{"formula": "Co2 Fe5", "sg": "#12", "xc": "r2SCAN meta-GGA", "formation energy relative to the convex hull [meV atom⁻¹]": 58, "E_coh [eV atom⁻¹]": 4.77, "electronic density of states at the Fermi level N(E_F) [per eV per atom]": 0.39, "γ_bare [mJ/(mol K²)]": 6.37, "calculated density [g/cc]": 8.21}
{"formula": "Al1 C2 Ta2 Zr1", "sg": "#194", "xc": "r2SCAN meta-GGA", "formation energy relative to the convex hull [meV atom⁻¹]": 6, "E_coh [eV atom⁻¹]": 7.48, "electronic density of states at the Fermi level N(E_F) [per eV per atom]": 0.24, "γ_bare [mJ/(mol K²)]": 3.30, "calculated density [g/cc]": 10.02, "DFT+SOC formation energy [eV atom⁻¹]": -0.745}
{"formula": "Nb-doped Al2O3 glass (11 cation % Nb)", "xc": "r2SCAN+rVV10", "remark": "a learned potential made the glass", "vibrational entropy S_vib at room temperature [k_B per atom]": 1.65, "zero-point energy (ZPE) [meV atom⁻¹]": 88.9}
{"formula": "Al1 F2 O6 V3", "sg": "#51", "xc": "harmonic phonons (r2SCAN+U, with PBEsol+U's Born charges)", "ratio of upper to lower edge of the lowest phonon band gap (r2SCAN+U, 1 if no gap)": 1, "phonon zero-point energy E_ZP from r2SCAN with a Hubbard U correction [meV atom⁻¹]": 75.5, "r2SCAN+U vibrational entropy S_vib at 298 K [J/(mol K)]": 179, "harmonic lattice specific heat at T = 298 K at the r²SCAN+U level [J/(mol K)]": 216}
{"formula": "Co1 Rh4 Y5", "sg": "#123", "xc": "r2SCAN meta-GGA", "formation energy relative to the convex hull [meV atom⁻¹]": 17, "E_coh [eV atom⁻¹]": 5.43, "electronic density of states at the Fermi level N(E_F) [per eV per atom]": 0.37, "γ_bare [mJ/(mol K²)]": 8.7, "calculated density [g/cc]": 7.64}
{"formula": "Mo1 Ni1 Ti2", "sg": "#123", "xc": "r2SCAN meta-GGA", "minimum optical phonon frequency ω_min at the Γ point (imaginary modes negative) [cm⁻¹]": 111.3, "orientation-averaged linear thermal expansion coefficient α_L(300 K) [ppm/K]": 8.197, "in-plane (⊥ c) coefficient of linear thermal expansion at room temperature [ppm/K]": 9.794, "linear thermal expansion coefficient parallel to the c axis at room temperature [ppm/K]": 5.002, "Gruneisen gamma at room temperature": 1.550, "heat capacity at room temperature under constant pressure [J/(mol K)]": 96.40}
{"formula": "In1 Mg5 Pt4", "sg": "#123", "xc": "r2SCAN meta-GGA", "formation energy relative to the convex hull [meV atom⁻¹]": 37, "E_coh [eV atom⁻¹]": 4.13, "electronic density of states at the Fermi level N(E_F) [per eV per atom]": 0.22, "γ_bare [mJ/(mol K²)]": 5.2, "calculated density [g/cc]": 10.07, "DFT+SOC formation energy [eV atom⁻¹]": -0.736}
{"formula": "Cu3 Pd2 Zn1", "sg": "#12", "xc": "r2SCAN meta-GGA", "formation energy relative to the convex hull [meV atom⁻¹]": 68, "E_coh [eV atom⁻¹]": 3.77, "electronic density of states at the Fermi level N(E_F) [per eV per atom]": 0.29, "γ_bare [mJ/(mol K²)]": 4.08, "calculated density [g/cc]": 10.02}